Calculated properties

According to PET-OMAD-S (machine-learned potential), SnZnSeTe [Cc] has a unit cell volume of 431.1 Å³ and a number of atoms in the cell of 16.
At the PBE level, Pb3I5Br [P-1] shows a unit cell volume (Z = 2) of 1225 Å³.